First-principles data

formula; symmetry; theory; bulk modulus [GPa]
ZrTiCSe; P-3m1; DFT-r2SCAN; 163
ordered AlTeBr0.5Cl0.5; Cm; r²SCAN+rVV10; 14
Pt5ZnGa2; Cmmm; DFT-r2SCAN; 218
CaAl2Te4; I422; DFT-PBEsol; 31
SrLaGa3O7; Cmm2; DFT-r2SCAN; 108
ordered PdTe1.6Se0.4; Cm; r²SCAN+rVV10; 64
SmMn6Sn4Ge2; P6/mmm; DFT-r2SCAN; 66
La2FeRhGe4; Amm2; DFT-r2SCAN; 94
Mg4Pt2PdAg; R-3m; PET-OMat-S (machine-learned potential); 96
Cu8Ge; I4/mmm; DFT-r2SCAN; 156
Hf2NiAl8; P4/mmm; DFT-r2SCAN; 117
Rb2NaCoF6; Immm; r²SCAN+U; 48